Simulation summary

r2SCAN+rVV10 predicts that Bi4Au3Nd3 (space group I-43d) has a mean on site force constant (Nd) of 82 N/m, a mean on site force constant (Au) of 97 N/m and a mean on site force constant (Bi) of 105 N/m.

r2SCAN+U predicts that FePO4F (space group C2/c) has a mean on site force constant (Fe) of 253 N/m, a mean on site force constant (P) of 745 N/m, a mean on site force constant (O) of 295 N/m and a mean on site force constant (F) of 112 N/m.

r²SCAN gives HfCuYS4 (space group Imma) a mean on site force constant (Y) of 158 N/m, a mean on site force constant (Cu) of 46 N/m, a mean on site force constant (Hf) of 167 N/m and a mean on site force constant (S) of 128 N/m.

r²SCAN gives TaCaAsO6 (space group P-31c) a mean on site force constant (Ca) of 103 N/m, a mean on site force constant (Ta) of 523 N/m, a mean on site force constant (As) of 546 N/m and a mean on site force constant (O) of 247 N/m.

r2SCAN+rVV10 gives NH4(HF)4F (space group I41/a) a mean on site force constant (N) of 1083 N/m, a mean on site force constant (H) of 243 N/m and a mean on site force constant (F) of 219 N/m.

r²SCAN gives Al2Cs3F9 (space group P63/mmc) a mean on site force constant (Cs) of 39 N/m, a mean on site force constant (Al) of 403 N/m and a mean on site force constant (F) of 133 N/m.

r2SCAN+U gives gillespite-type CrSrSi4O10 a mean on site force constant (Sr) of 108 N/m, a mean on site force constant (Cr) of 254 N/m, a mean on site force constant (Si) of 772 N/m and a mean on site force constant (O) of 367 N/m.

r²SCAN gives Al4Bi2BaO12 (space group I4/m) a mean on site force constant (Ba) of 64 N/m, a mean on site force constant (Bi) of 528 N/m, a mean on site force constant (Al) of 295 N/m and a mean on site force constant (O) of 235 N/m.